Calculated properties

According to an optimally tuned hybrid (PBE-based), chalcopyrite CuBSe2 (I-42d) has a tuned short-range exact-exchange mixing parameter of 26.2 % and a spatial spread of the Wannier orbital on which the hybrid functional is tuned of 3.73 Å².
According to DD-RSH-CAM, Co on C's site in 4H-SiC (P63mc) (site 2a at 0 0 0.19) (remark: further charges may be stable) has an emission FWHM at 300 K for hole capture in charge state +1 of 0.52 eV.